Simulation summary

DFT-HSE06 run on Ag2B4O7 in I4_1cd finished: unit cell volume (104 atoms) = 1127 Å³
DFT (LDA) run on Zn2InGa3O8 in R-3m finished: unit cell volume (hexagonal axes) = 448.3 Å³, number of formula units Z = 3
HSEsol run on SiC (silicon carbide) in P6_3 finished: cell volume V (Z = 38) = 782.8 Å³
DFT-PBEsol run on Ga2AlAs3 in Imm2 finished: cell volume (Z = 2) = 277.6 Å³
DFT-r2SCAN run on BaPd2P4 in I4/mmm finished: unit cell volume (Z = 2) = 279.3 Å³
SevenNet-l3i5 (machine-learned potential) run on ReAgF6 in R-3 finished: unit-cell volume (hexagonal axes) = 420.5 Å³, number of atoms in the cell = 24, volume per atom = 17.52 Å³
DFT-r2SCAN run on ZrCrIr6 in P4/mmm (remark: doubtful) finished: cell volume V = 117.6 Å³, number of formula units Z = 1, volume per atom = 14.70 Å³
r2SCAN+U+rVV10 run on MnF4 (manganese tetrafluoride) in P2_1/c finished: unit-cell volume (Z = 4) = 234.0 Å³
HSEsol run on InGa2PAs2 in I-4m2 finished: unit-cell volume (12 atoms) = 277.5 Å³
PET-OMat-S (machine-learned potential) run on In3B2As5 in R3m finished: unit cell volume (hexagonal axes) = 689.3 Å³, number of atoms in the cell = 30
DFT-HSE06 run on Al4Nb7Mo in I4/mmm finished: cell volume V = 403.6 Å³, number of formula units Z = 2
r2SCAN-L run on MgNbPt2 in P4/mmm finished: unit cell volume = 64.11 Å³, number of formula units Z = 1
CHGNet 0.3.0 (machine-learned potential) run on hcp copper finished: unit cell volume = 23.62 Å³, number of atoms in the cell = 2
DFT-r2SCAN run on Ca3Cd2AsP3 in Cm finished: conventional cell volume (Z = 2) = 410.9 Å³
PET-OMAD-S (machine-learned potential) run on MgW2 in Fd-3m finished: unit cell volume = 424.4 Å³, number of atoms in the cell = 24
r2SCAN+rVV10 run on Ca8As5Br in I-4 finished: cell volume V (Z = 2) = 711.5 Å³